Computed values

trigonal SnGe8Si3 [No. 156] by optB88-vdW => softest optical mode frequency at q = 0 (negative if unstable) 38.72 cm⁻¹
tetragonal Sn3Si7 [No. 119], +1.5% [110] uniaxial strain by PBEsol => softest optical mode frequency at q = 0 (negative if unstable) 31.05 cm⁻¹
TiMo7 [P4/mmm], -3% biaxial strain in the (001) plane by PET-OMat-S (machine-learned potential) => softest optical mode frequency at q = 0 (negative if unstable) 154.2 cm⁻¹
hexagonal Ni3In2Au [No. 191] by MACE-MPA-0 (machine-learned potential) => softest optical mode frequency at q = 0 (negative if unstable) 15.64 cm⁻¹
orthorhombic platinum silicide [No. 62], +6.75% [010]/[100] shear strain by PBEsol => softest optical mode frequency at q = 0 (negative if unstable) 16.77 cm⁻¹
tetragonal MgTl2SiSe4 [No. 121] by PBEsol => softest optical mode frequency at q = 0 (negative if unstable) 23.10 cm⁻¹
tetragonal Ti2CoAl3 [No. 123], same cell size and shape as Mn2CoAl3 by PBEsol => softest optical mode frequency at q = 0 (negative if unstable) 187.5 cm⁻¹
delta′-niobium nitride [No. 194], [1-100] axis strained by +1.5%, remaining dimensions unchanged by CHGNet 0.3.0 (machine-learned potential) => softest optical mode frequency at q = 0 (negative if unstable) 83.53 cm⁻¹
trigonal K3Ta2BiO9 [No. 164], (0001)-plane biaxial strain: +2.25%, cell clamped out of plane by PBEsol => softest optical mode frequency at q = 0 (negative if unstable) 100.5 cm⁻¹
tetragonal MgLu2Zn [No. 123], same cell size and shape as MgLa2Zn by vdW-DF2 => softest optical mode frequency at q = 0 (negative if unstable) 47.62 cm⁻¹
monoclinic HCFC-31 [No. 4], at a pressure of 4 GPa by HSE06+D3 => softest optical mode frequency at q = 0 (negative if unstable) 88.19 cm⁻¹
tetragonal SrTa2Pt2 [No. 139] by PET-OMat-S (machine-learned potential) => softest optical mode frequency at q = 0 (negative if unstable) 97.32 cm⁻¹
monoclinic BaSrSc2Se6 [No. 8], same cell size and shape as BaSrSc2Te6 by r2SCAN => softest optical mode frequency at q = 0 (negative if unstable) -61.37 cm⁻¹, mean clamped-ion dielectric constant 4.963, polarization-averaged long-wavelength refractive index 2.228
greenockite (cadmium sulphide), +2% [0001] uniaxial strain by PBEsol => softest optical mode frequency at q = 0 (negative if unstable) 43.02 cm⁻¹
CrAu2 [P63/mmc] by r2SCAN (remark: not the ground state) => softest optical mode frequency at q = 0 (negative if unstable) 36.94 cm⁻¹
NaHSe [P21/m] by PBEsol => softest optical mode frequency at q = 0 (negative if unstable) 45.29 cm⁻¹, mean clamped-ion dielectric constant 4.096, polarization-averaged long-wavelength refractive index 2.024
hexagonal Sb2Te [No. 164], -0.8% [1-100] uniaxial strain by r²SCAN+D3(BJ) => softest optical mode frequency at q = 0 (negative if unstable) 24.00 cm⁻¹
cubic perovskite strontium ferrate(IV), +4.5% [001] uniaxial strain by MACE-MPA-0 (machine-learned potential) => softest optical mode frequency at q = 0 (negative if unstable) 97.20 cm⁻¹
CrVO4-type indium vanadate, +1.5% (100) biaxial strain by PBEsol => softest optical mode frequency at q = 0 (negative if unstable) 103.5 cm⁻¹, mean clamped-ion dielectric constant 4.135, polarization-averaged long-wavelength refractive index 2.033
Sc2CS [R3m] by PBEsol => softest optical mode frequency at q = 0 (negative if unstable) 213.3 cm⁻¹
RbNaPtF6 [P312] by PBEsol => softest optical mode frequency at q = 0 (negative if unstable) 47.45 cm⁻¹, mean clamped-ion dielectric constant 2.078, polarization-averaged long-wavelength refractive index 1.441, signed birefringence (n_ε − n_ω) -0.022
rhombohedral PbSnTe2 [No. 160], +1.2% [1-100] uniaxial strain by r2SCAN => softest optical mode frequency at q = 0 (negative if unstable) 38.37 cm⁻¹
rhombohedral Pd4Ag [No. 166] by r2SCAN => softest optical mode frequency at q = 0 (negative if unstable) 47.92 cm⁻¹
Cu3Au-type HfIr3, +1.5% [001]/[110] shear strain by PET-OMat-S (machine-learned potential) => softest optical mode frequency at q = 0 (negative if unstable) 119.9 cm⁻¹